Computed values

With DFT-HSE06, we obtain for La<sub>2</sub>Ir<sub>2</sub>Al<sub>2</sub>Ga in C2/m a unit-cell volume (Z = 2) of 290.4 Å³ and a volume per atom of 20.74 Å³.
Calculations on CNBr<sub>3</sub> in Pnma with HSE06+D3 yield a unit-cell volume of 549.0 Å³, a number of formula units Z of 4 and a volume per atom of 27.45 Å³.
With DFT-HSE06, we obtain for PbCuO2 in Imma a unit-cell volume (Z = 4) of 229.0 Å³ and a volume per atom of 14.31 Å³.
Calculations on Rb<sub>2</sub>NaIrF<sub>6</sub> in Fm-3m with DFT-r2SCAN yield a unit-cell volume of 615.2 Å³, a number of formula units Z of 4 and a volume per atom of 15.38 Å³.
With MACE-MPA-0 (machine-learned potential), we obtain for Sb<sub>8</sub>O<sub>8</sub>Te<sub>3</sub>S in P4/mmm a unit-cell volume (Z = 1) of 372.8 Å³.
With PW91, we obtain for CsCl-type caesium hydride a unit-cell volume of 56.26 Å³ and a number of formula units Z of 1.
With DFT-PBE, we obtain for PrMn<sub>2</sub>Si<sub>2</sub> in I4/mmm a unit-cell volume of 167.6 Å³ and a number of formula units Z of 2.
With DFT-HSE06, we obtain for Cu3AgBr4 in P-43m a unit-cell volume (Z = 1) of 202.6 Å³ and a volume per atom of 25.33 Å³.
With DFT-PBEsol, we obtain for Sc<sub>4</sub>CoCu<sub>3</sub> in P4/mmm a unit-cell volume of 128.7 Å³, a number of atoms in the cell of 8 and a volume per atom of 16.09 Å³.
With DFT-r2SCAN, we obtain for Sc<sub>3</sub>Ga<sub>3</sub>Al in C2/m a unit-cell volume (Z = 4) of 535.4 Å³.
With DFT-r2SCAN, we obtain for Co<sub>2</sub>Al<sub>3</sub>Si<sub>3</sub> in I-4m2 a unit-cell volume of 235.2 Å³ and a number of atoms in the cell of 16.
Calculations on KLi<sub>4</sub>CuO<sub>2</sub>Se in P4/mmm with DFT-r2SCAN yield a unit-cell volume (Z = 1) of 148.7 Å³.
Calculations on Ca<sub>16</sub>Y<sub>31</sub>AlO<sub>64</sub> in R-3m with DFT-r2SCAN yield a unit-cell volume (hexagonal axes, Z = 3) of 5245 Å³.
Calculations on NaErTe<sub>2</sub> in R-3m with r²SCAN+rVV10 yield a unit-cell volume (hexagonal axes) of 365.8 Å³ and a number of atoms in the cell of 12.
With r²SCAN+rVV10, we obtain for Ga<sub>2</sub>B<sub>2</sub>N<sub>3</sub>As in P3m1 a unit-cell volume (8 atoms) of 101.4 Å³.
Calculations on MgScTi<sub>4</sub>Co<sub>6</sub> in I4/mmm with DFT-r2SCAN yield a unit-cell volume (Z = 2) of 329.2 Å³.
Calculations on HgCd<sub>3</sub>S<sub>4</sub> in P-43m with r²SCAN+rVV10 yield a unit-cell volume of 201.2 Å³ and a number of formula units Z of 1.
With SG4, we obtain for Sb4AlNAs4 in I-4 a unit-cell volume of 460.1 Å³ and a number of formula units Z of 2.
Calculations on Ba<sub>2</sub>Zr<sub>2</sub>Co<sub>3</sub>O<sub>8</sub> in I4/mmm with PET-OMat-S (machine-learned potential) yield a unit-cell volume (Z = 2) of 444.1 Å³.
Calculations on Sn<sub>2</sub>S<sub>3</sub>Se in Ima2 with DFT-PBE yield a unit-cell volume of 605.2 Å³ and a number of formula units Z of 4.
With DFT-r2SCAN, we obtain for KLi<sub>3</sub>H<sub>4</sub>Se<sub>4</sub> in P2 a unit-cell volume (12 atoms) of 251.9 Å³ and a volume per atom of 20.99 Å³.
With DFT-HSE06, we obtain for ZrTiPt in P4/nmm a unit-cell volume of 107.2 Å³, a number of atoms in the cell of 6 and a volume per atom of 17.86 Å³.
Calculations on chalcopyrite CdSnAs2 in I-42d with optB88-vdW yield a unit-cell volume (16 atoms) of 479.2 Å³.
With DFT-PBEsol, we obtain for Ca<sub>2</sub>H<sub>3</sub>PO<sub>6</sub> in P-62m a unit-cell volume (12 atoms) of 122.8 Å³ and a volume per atom of 10.24 Å³.
Calculations on Ti<sub>2</sub>NiSi<sub>2</sub> in P4/mbm with DFT (LDA) yield a unit-cell volume (10 atoms) of 132.6 Å³ and a volume per atom of 13.26 Å³.
With DFT-r2SCAN, we obtain for Sc<sub>3</sub>WRe<sub>5</sub> in R-3m a unit-cell volume (hexagonal axes) of 936.4 Å³ and a number of formula units Z of 6.
Calculations on Cs<sub>2</sub>LuF<sub>5</sub> in Cm with DFT-r2SCAN yield a unit-cell volume of 340.8 Å³ and a number of atoms in the cell of 16.
With PET-OMAD-S (machine-learned potential), we obtain for AgPdO<sub>2</sub> in Pmmm a unit-cell volume (4 atoms) of 53.69 Å³ and a volume per atom of 13.42 Å³.
With SG4, we obtain for CaAuPdGe2 in I-4m2 a unit-cell volume (Z = 2) of 191.5 Å³.
Calculations on Y7Sc4AsN12 in P3m1 with r²SCANh yield a unit-cell volume (24 atoms) of 323.0 Å³.
With WC, we obtain for GaBP2 in P-4m2 a unit-cell volume (4 atoms) of 62.94 Å³.
Calculations on Sr<sub>2</sub>Y<sub>2</sub>CP<sub>2</sub> in Cmce with DFT-r2SCAN yield a unit-cell volume (Z = 4) of 703.9 Å³ and a volume per atom of 25.14 Å³.